According to r2SCAN meta-GGA, Al2MgGe2N4 in No. 164 has a volume of the unit cell (Z = 1) of 112.8 Å³ and a volume per atom of 12.53 Å³.
At the r2SCAN meta-GGA level, ZrNTe in P4/nmm shows a unit-cell volume (6 atoms) of 137.1 Å³ and a volume per atom of 22.85 Å³.
According to mBEEF, Al3InAs4 in No. 121 has a volume of the unit cell of 385.3 Å³, a number of formula units Z of 2 and a volume per atom of 24.08 Å³.
According to PET-OMAD-S (machine-learned potential), 2H delafossite copper indium oxide has a conventional cell volume (Z = 2) of 109.2 Å³.
According to HSE06 hybrid DFT, platinum monoboride in No. 139 has a unit cell volume of 108.4 Å³ and a number of formula units Z of 4.
At the PET-MAD-S 1.6 (machine-learned potential) level, ZnHgSe2 in No. 156 shows a unit-cell volume (4 atoms) of 104.4 Å³ and a volume per atom of 26.09 Å³.
According to HSE06 hybrid DFT, Ga3Ca2Ge in No. 8 has a cell volume V (Z = 2) of 259.0 Å³ and a volume per atom of 21.59 Å³.
According to PET-MAD-S 1.6 (machine-learned potential), TiMoN2 in Pnnm has a volume of the unit cell (Z = 2) of 79.51 Å³.
According to r2SCAN meta-GGA, Sn2Ge3S2Se3 in R3m has a cell volume V (hexagonal axes) of 737.5 Å³ and a number of formula units Z of 3.
According to r2SCAN meta-GGA, La2CuAgPt4Zn4 in P2/m has a conventional cell volume (12 atoms) of 215.3 Å³ and a volume per atom of 17.95 Å³.
According to HSE06 hybrid DFT, SnSrSeTe in No. 25 has a unit-cell volume (Z = 1) of 134.4 Å³.
At the r2SCAN+rVV10 level, Cs2CaScBr6 in P-6m2 shows a unit cell volume (20 atoms) of 683.4 Å³.